DFT results

Q: What does r2SCAN+U give for Mn3Pa2O8 (C2/m)?
A: The net magnetic moment is 0.00 μB/atom.

Q: What does r2SCAN meta-GGA give for the (111) surface of rock-salt YbS (Fm-3m) (ending in half a plane of S over Yb)?
A: The surface energy is 1.60 J/m2.

Task: estimate the HSE06 + spin-orbit coupling result for free holes in BeGeAsP (I212121).
Answer: highest power factor over relaxation time (300 K) 9.3 ×10¹⁰ W/(m K² s), highest power factor over relaxation time (600 K) 33 ×10¹⁰ W/(m K² s) and highest power factor over relaxation time (900 K) 64 ×10¹⁰ W/(m K² s)

Q: What does r2SCAN with HSE06 band edges give for aluminum substituting for magnesium in cubic double perovskite Ba2MgWO6 (optimal growth conditions for forming the defect) (remark: further charges may be stable)?
A: The formation energy with Fermi level at valence band top (charge +1) is -2.87 eV and the formation energy with Fermi level at valence band top (charge 0) is 0.91 eV.

Task: estimate the r2SCAN meta-GGA result for YAgAuZn (F-43m).
Answer: formation energy -0.43 eV/atom

Q: What does r2SCAN meta-GGA give for a largely disordered LaNi gate electrode on a-HfO2 (remark: a learned potential made the glass)?
A: The work function of the parted electrode is 2.715 eV and the unrelaxed work of separation is 3.336 J/m².

Q: What does r2SCAN meta-GGA give for CdAu2O4 (I41/a)?
A: The mean Bader basin volume (Cd) is 14.2 Å³, the mean Bader basin volume (Au) is 15.1 Å³ and the mean Bader basin volume (O) is 11.2 Å³.

Q: What does DFT (PBEsol) give for TaPd (P4/mmm)?
A: The elastic constant C13 is 163.2 GPa, the elastic constant C33 is 370.2 GPa, the elastic constant C44 is 129.2 GPa, the Poisson's ratio (Hill average) is 0.333, the longitudinal speed of sound in a polycrystal is 4.773 km/s and the transverse speed of sound in a polycrystal is 2.386 km/s.